Simulation summary

orthorhombic K2Mn(SO4)F3 (Pbcn, no. 60) was studied in HSE06, where its largest magnitude of the magnetisation integrated over one Mn-centred atomic sphere equals 3.25 μ_B.
Within HSE06, K2Cu(SeO4)2·6H2O Tutton's salt is found to have a largest magnitude of the magnetisation integrated over one Cu-centred atomic sphere of 0.80 μ_B.
La2CuZnO6 (R-3) was studied in HSE06, where its largest magnitude of the magnetisation integrated over one Cu-centred atomic sphere equals 0.81 μ_B.
Within HSE06, Ce3CI5 (P-1) is found to have a largest magnitude of the magnetisation integrated over one Ce-centred atomic sphere of 1.01 μ_B.
Within HSE06, K2TaF8 (P-1) is found to have a largest magnitude of the magnetisation integrated over one F-centred atomic sphere of 0.48 μ_B.
monoclinic Li4CuCo5O12 (C2/m, no. 12) was studied in HSE06, where its largest magnitude of the magnetisation integrated over one Co-centred atomic sphere equals 1.03 μ_B, its largest magnitude of the magnetisation integrated over one Cu-centred atomic sphere equals 0.57 μ_B and its largest magnitude of the magnetisation integrated over one O-centred atomic sphere equals 0.14 μ_B.
Within HSE06, orthorhombic Tl2FeSnF6 (Pmmn, no. 59) is found to have a largest magnitude of the magnetisation integrated over one Fe-centred atomic sphere of 3.45 μ_B.
Within HSE06, hexagonal rubidium nickel fluoride is found to have a largest magnitude of the magnetisation integrated over one Ni-centred atomic sphere of 1.76 μ_B.